Calculated properties

Calculations on a 2D sheet of rhombohedral gallium(II) sulfide (GaS) in R-3m, rhombohedral (3 monolayers) with PET-MAD-S 1.6+D3(BJ) (machine-learned potential) yield a cleavage energy Ecl of 0.35 J/m2.

Calculations on tetragonal MnCu3Ge in P4/nmm, tetragonal with DFT-PBE yield a crystallographic density Dx of 7.82 g/cc, an E_hull (compound itself excluded from the hull) of 135 meV atom⁻¹, a cohesive energy per atom of 3.55 eV/atom and a N(EF) of 0.45 per eV per atom.

Calculations on orthorhombic ThCo2B6 in Immm, orthorhombic with DFT-r2SCAN yield a crystallographic density Dx of 8.34 g/cc, an E_hull (compound itself excluded from the hull) of 93 meV atom⁻¹, a cohesive energy per atom of 6.28 eV/atom and a N(EF) of 0.35 per eV per atom.

Calculations on orthorhombic LaRhGe in Pnma, orthorhombic with DFT-r2SCAN yield a mean atomic volume of 20.4 Å3/atom.